First-principles data

When LaScN2 (space group R-3m) is calculated with r²SCAN, the cell volume V (hexagonal axes) is 177.5 Å³, the number of atoms in the cell is 12 and the volume per atom is 14.79 Å³.
We ran GGA-PBEsol on PtAg3Cu4 (space group R3m) and found that its cell volume (hexagonal axes) is 334.5 Å³ and its number of formula units Z is 3.
When Zr2GeSiO8 (space group Cmm2) is calculated with rigid-ion Morse (force field), the volume of the unit cell is 258.8 Å³ and the number of atoms in the cell is 24.
We ran r²SCAN on SrMgPd3Ge (space group P-6m2) and found that its cell volume is 114.4 Å³ and its number of formula units Z is 1.
When In3GaAs3Sb (space group P4/mmm) is calculated with r2SCAN+rVV10, the unit cell volume (8 atoms) is 186.7 Å³.
When CaAg2GeS4 (space group I-42m) is calculated with PET-MAD-S 1.6 (machine-learned potential), the cell volume is 346.9 Å³ and the number of atoms in the cell is 16.
When PdGeAs2 (space group Pna2_1) is calculated with r2SCAN+rVV10, the volume of the conventional unit cell (Z = 8) is 603.5 Å³.
When NaUCl6 (space group R3) is calculated with r2SCAN+rVV10, the cell volume V (hexagonal axes, 24 atoms) is 694.1 Å³.